DFT results

[r2SCAN] Pd7GeAs2 in I4/mmm: formation enthalpy = -0.36 eV atom⁻¹
[r2SCAN] Sc4C2BiSb in P-6m2, hexagonal: interband imaginary permittivity ε″ at 3 eV = 9.6, interband imaginary permittivity ε″ at 5 eV = 8.8
[r2SCAN] Sr2RhPt in Amm2: λ at the reflectance dip = 520 nm, reflectance at the dip = 38 %
[HSE06 + SOC] SrYCuTe3 in Cmcm, holes: thermoelectric power (TEP) at 300 K with doping of 1e+18 per cubic centimetre = 375 μV/K, thermoelectric power (TEP) at 300 K with doping of 1e+19 per cubic centimetre = 194 μV/K, thermoelectric power (TEP) at 300 K with doping of 1e+20 per cubic centimetre = 86 μV/K, thermoelectric power (TEP) at 300 K with doping of 1e+21 per cubic centimetre = 22 μV/K
[r²SCAN+rVV10] gold phosphide (AuP10) in P-1, triclinic, (011) surface plane, P-terminated, with 3 P beneath: surface energy γ = 0.16 J m⁻²
[HSE06] wurtzite AlN in P63mc: calculated smallest valence-to-conduction band separation at the same k-point = 5.60 eV [measured: band gap 6.28 eV (wurtzite, 300 K)]
[r2SCAN] AgAlO2 in Pna21: calculated lowest direct bandgap = 1.460 eV
[r2SCAN] intermetallic Co2AgZn3 in Cmmm, orthorhombic: N(E_F) = 0.24 per eV per atom
[r²SCAN+U] Bi2Cu5B4O14 in P-1, triclinic: Curie point temperature = 15 K, T_MF = 46 K, Curie–Weiss temperature = 11 K, magnon bandwidth W = 49 meV, magnon stiffness constant D = 103 meV Å², exchange stiffness = 0.14 pJ/m
[r2SCAN] Ta2NbPt in P4/mmm: D(E) averaged from about 0.2 eV below to about 0.2 eV above E_F = 0.856 states/eV per atom, average Fermi velocity = 3.454 10⁵ m/s
[PET-MAD-S 1.6 (machine-learned potential)] CdHg2ZnTeS3 in Amm2, +6.75% shear strain between [010] and [001]: strain energy per atom = 10.13 meV per atom, τ_shear = 1.829 GPa
[PBEsol+DMFT at 600 K with a fixed double counting] BaFe2P4 in I4/mmm, double counting: fixed, bands: pbesol, kelvin: 600: DMFT magnetic-ion character of the band-edge states (lesser of the two edge values, 0 if there is no gap or a broad band defines it) = 0.00 %
[r²SCAN shifted to the HSE06 gap] LiBi3S5 in C2/m: principal refractive index at 589 nm (axis inclined 37° to c) = 3.88, refractive index at 589 nm in a direction 42° from the a axis = 4.08, refractive index n along [010] at λ = 589 nm = 4.42
[r2SCAN] intermetallic BaCaZn2 in Pmc2_1, orthorhombic: average atomic basin volume of barium from Bader analysis = 34.6 Å³, average atomic basin volume of calcium from Bader analysis = 20.0 Å³, average atomic basin volume of zinc from Bader analysis = 37.1 Å³
[r2SCAN] SrTaO2N in Pmn2_1, orthorhombic: incompressibility K = 157 GPa
[r2SCAN] Bi2O2S in I4/mmm (remark: has imaginary modes): ε_inf = 9.75, optical refractive index = 3.12, birefringence = 0.307, below-bandgap Fresnel reflectance = 0.265, clamped-ion polarisability = 15.8 Å³ per formula unit, maximum polar-mode LO frequency ω_LO = 532 cm⁻¹
[r2SCAN] MnCoGe4 in I4/m: B_0 = 100 GPa
[r²SCAN+rVV10] Pm-3m LaMg(100)/Ibam SiS2(010) junction: smallest cross-interface atomic separation = 2.48 angstrom, interface dipole = -2.58 eV
[r2SCAN] calcium nickel copper phosphide (Ca2NiCuP2) in P-6m2, hexagonal: per-atom electron population of the occupied Ni(3d) states = 9.0, centre of gravity of the occupied Ni 3d states with respect to the Fermi energy = -1.57 eV, per-atom electron population of the occupied Cu(3d) states = 9.7, centre of gravity of the occupied Cu 3d states with respect to the Fermi energy = -3.38 eV, per-atom electron population of the occupied P(3p) states = 4.5, centre of gravity of the occupied P 3p states with respect to the Fermi energy = -3.21 eV
[HSE06] Ca5TaN4F2 in Amm2, orthorhombic, neutral nitrogen monovacancy (5-fold site), 36-atom simulation cell (remark: doubtful: a missing or small moment may come from starting with too little spin, or none): D(E) averaged from about 0.4 eV below to about 0.4 eV above E_F = 0.134 states/eV per atom
[HSE06] sodium oxide (NaO3) in P2_1, monoclinic, at 10 gigapascals: calculated VBM–CBM gap = 0.00 eV
[r2SCAN] La2PtCuGe4 in Amm2: reflectance (λ = 450 nm) = 46 %, reflectance (λ = 550 nm) = 52 %, reflectance (λ = 633 nm) = 53 %, reflectance (λ = 650 nm) = 53 %
[r2SCAN] intermetallic Zr2VMn3 in P6_3/mmc, hexagonal: mean imaginary part of the interband dielectric function from 800 to 2500 nm = 38
[HSE06] potassium niobium selenide (K3NbSe4) in Pnma, orthorhombic, manganese replacing niobium: (0/-) thermodynamic transition level above the valence band edge = 1.18 eV, (0/-) thermodynamic transition level below the conduction band edge = 1.48 eV, (-/2-) thermodynamic transition level above the valence band edge = 1.92 eV, (-/2-) thermodynamic transition level below the conduction band edge = 0.74 eV